Task: estimate the r²SCAN with HSE06's shift result for Sn0.46In0.32Zn0.22O1.62 glass (remark: a learned potential made the glass).
Answer: n (λ = 633 nm) 2.110

Q: What does r²SCAN with HSE06's shift give for Zn0.65In0.25Sn0.1O1.225 glass (remark: a learned potential made the glass)?
A: The n (λ = 633 nm) is 2.133.

Task: estimate the r²SCAN with HSE06's shift result for Si–N–H glass (36 at.% Si, 34 at.% N and 30 at.% H, 2.530 g/cc) (remark: a learned potential made the glass; this method failed a lab check: refractive index).
Answer: n (λ = 633 nm) 2.200

Q: What does r²SCAN with HSE06's shift give for In0.68Sn0.14Ga0.12Zn0.06O1.54 glass (remark: a learned potential made the glass)?
A: The n (λ = 633 nm) is 2.110.